[r2SCAN] epsilon-Fe2N, isolated Ni impurity (remark: it replaces Fe): ΔH_sol at saturation = 0.30 eV, volume difference relative to the pure host = 0.7 Å³ per solute atom, impurity moment μ_imp = 0.3 μB
[r2SCAN] Ni2YSi in Pnma, No. 62, dilute B on the Si site: ΔH_sol at saturation = 0.88 eV, volume difference relative to the pure host = -8.4 Å³ per solute atom
[r2SCAN] Al3Hf5N in P6_3/mcm, No. 193, isolated Cu impurity (remark: it replaces Al): ΔH_sol at saturation = 0.70 eV, volume difference relative to the pure host = -3.9 Å³ per solute atom
[r2SCAN] AlV2C MAX phase in P6_3/mmc, No. 194, isolated Ir impurity (remark: it replaces Al): ΔH_sol at saturation = 0.86 eV, volume difference relative to the pure host = 0.0 Å³ per solute atom
[r2SCAN] C49 ZrSi2, isolated Pt impurity (remark: it replaces Si): ΔH_sol at saturation = 0.87 eV, volume difference relative to the pure host = 1.7 Å³ per solute atom
[r2SCAN] cubic TiC, dilute Nb on the Ti site: ΔH_sol at saturation = -0.11 eV, volume difference relative to the pure host = 2.4 Å³ per solute atom
[r2SCAN] C49 HfSi2 in Cmcm, No. 63, isolated Se impurity (remark: it replaces Si): ΔH_sol at saturation = 2.35 eV, volume difference relative to the pure host = 6.8 Å³ per solute atom
[r2SCAN] CsCl-type AlNi, isolated Rh impurity (remark: it replaces Ni): ΔH_sol at saturation = 0.25 eV, volume difference relative to the pure host = 3.8 Å³ per solute atom
[r2SCAN] CuZrSiAs in P4/nmm, No. 129, isolated Nb impurity (remark: it replaces Zr): ΔH_sol at saturation = 0.64 eV, volume difference relative to the pure host = -4.7 Å³ per solute atom
[r2SCAN] Mo3Co2N in P4132, dilute Fe solute (remark: it replaces Co): ΔH_sol at saturation = 0.35 eV, volume difference relative to the pure host = 1.0 Å³ per solute atom, impurity moment μ_imp = 2.9 μB
[r2SCAN] isoferroplatinum (Pt3Fe), isolated Al impurity (remark: it replaces Fe): ΔH_sol at saturation = -0.01 eV, volume difference relative to the pure host = 0.3 Å³ per solute atom
[r²SCAN+rVV10] orthorhombic PdSe2, isolated Sb impurity (remark: it replaces Se): ΔH_sol at saturation = 0.53 eV, volume difference relative to the pure host = 2.0 Å³ per solute atom